At the r²SCAN level, the scandium nickel phosphide ScNiP in P-6m2 shows a volume of the conventional unit cell of 44.40 Å³ and a number of atoms in the cell of 3.
At the PBE level, Mn3Fe3Sn2N2 in P-4m2 shows a unit cell volume (Z = 1) of 119.9 Å³ and a volume per atom of 11.99 Å³.
At the PBE+D3 level, the strontium calcium tin oxide SrCaSn2O6 in Fm-3m shows a unit cell volume of 550.8 Å³, a number of formula units Z of 4 and a volume per atom of 13.77 Å³.
According to PBEsol, MgHg2STe2 in P3m1 has a cell volume V (Z = 1) of 184.7 Å³.
At the PBE level, MnP-type FeAs in Pnma shows a unit cell volume (8 atoms) of 109.2 Å³ and a volume per atom of 13.65 Å³.
At the PBEsol level, Ni2AuIn2 in P4/mbm shows a unit cell volume (Z = 2) of 157.1 Å³ and a volume per atom of 15.71 Å³.
At the PBEsol level, SrTiO3 in P4mm shows a cell volume of 59.73 Å³ and a number of atoms in the cell of 5.
At the PET-MAD-S 1.6 (machine-learned potential) level, H2ZnSO5 in P-1 (remark: doubtful) shows a conventional cell volume (Z = 2) of 177.1 Å³ and a volume per atom of 9.839 Å³.
At the HSE06 level, rock salt GaN shows a volume of the unit cell (8 atoms) of 74.57 Å³.
At the r²SCAN+rVV10 level, CoTiO5H3 in P1 shows a unit cell volume (Z = 2) of 169.2 Å³.
At the r²SCAN+rVV10 level, AgSbSe2 in R-3m shows a volume of the unit cell (hexagonal axes) of 281.2 Å³ and a number of formula units Z of 3.
According to r²SCAN, the strontium lanthanum tungsten nitride Sr3LaWN5 in P2_1/c has a cell volume V (Z = 4) of 726.0 Å³.
According to r²SCAN, intermetallic LuCuGa in P6_3/mmc has a unit cell volume of 107.2 Å³ and a number of atoms in the cell of 6.
At the PET-OMat-S+D3(BJ) (machine-learned potential) level, Cd5PbSe5Te in Cm shows a unit cell volume (24 atoms) of 731.2 Å³.
According to r²SCAN+rVV10, the magnesium tin fluoride MgSnF6 in P-31c has a cell volume of 196.8 Å³ and a number of formula units Z of 2.
According to PBEsol, the indium aluminum antimonide In2Al3Sb5 in R3m has a cell volume V (hexagonal axes, 30 atoms) of 937.5 Å³.
At the r²SCAN+rVV10 level, beta-H2CoO2 shows a unit cell volume (Z = 1) of 38.03 Å³.
According to PET-OMat-S (machine-learned potential), Ga4VNbSc2Sb4 in C222 has a volume of the conventional unit cell of 478.8 Å³, a number of atoms in the cell of 24 and a volume per atom of 19.95 Å³.
At the r²SCAN level, the lithium copper indium selenide LiCuIn2Se4 in I-4 shows a conventional cell volume (16 atoms) of 405.1 Å³ and a volume per atom of 25.32 Å³.
According to HSE06, Ge2ZrTiO8 in Cmm2 has a unit cell volume of 249.2 Å³, a number of formula units Z of 2 and a volume per atom of 10.38 Å³.
According to r²SCAN+U, CrSO4 in Cmcm has a unit cell volume (24 atoms) of 289.2 Å³.
At the r²SCAN+rVV10 level, C17H8Br2F4O2 in P-1 shows a volume of the unit cell (66 atoms) of 744.5 Å³ and a volume per atom of 11.28 Å³.
At the PBEsol level, the copper mercury aluminum selenide CuHg2AlSe4 in Cm shows a unit-cell volume (16 atoms) of 399.0 Å³.
At the PET-OMat-S (machine-learned potential) level, intermetallic In3Sn in Cmmm (remark: doubtful: it relaxed to a cell whose proportions differ from the given one's by over 8%) shows a unit cell volume (8 atoms) of 222.7 Å³.
According to Tersoff (force field), SiGe in Imm2 has a cell volume V (8 atoms) of 181.3 Å³.
According to PBE+D3(BJ), TaAsF in P3m1 has a conventional cell volume of 48.22 Å³ and a number of atoms in the cell of 3.
At the LDA level, the niobium sulfide NbS in P-6m2 shows a unit cell volume of 29.86 Å³, a number of formula units Z of 1 and a volume per atom of 14.93 Å³.
At the r²SCAN+rVV10 level, the mercury indium selenide Hg3In2Se6 in C2 shows a volume of the unit cell of 622.4 Å³, a number of atoms in the cell of 22 and a volume per atom of 28.29 Å³.
At the GFN1-xTB (tight binding) level, Bi4SeTe5 in R-3m shows a unit-cell volume (hexagonal axes) of 880.6 Å³ and a number of formula units Z of 3.
At the r²SCAN level, the lanthanum cobalt arsenide LaCo2As2 in I4/mmm shows a volume of the unit cell of 172.5 Å³ and a number of atoms in the cell of 10.
According to r²SCAN+rVV10, Ba2P7I in P2_1/m has a cell volume V of 530.8 Å³ and a number of atoms in the cell of 20.
According to PBEsol, chalcopyrite GaAgS2 in I-42d has a unit cell volume of 334.9 Å³ and a number of formula units Z of 4.